Calculated properties

r2SCAN+rVV10 with HSE06 band edges predicts that NaCl(100) [Fm-3m] on top of Ba3Nb2O8(01-12) [R-3m] has a ΔEv (NaCl relative to Ba3Nb2O8) of -0.127 eV and a ΔEc (NaCl relative to Ba3Nb2O8) of 0.369 eV.